C4Se6 (P2_1/c, #14) was studied in rVV10, where its mean distance between the Se site and its first-shell neighbors equals 1.893 Å.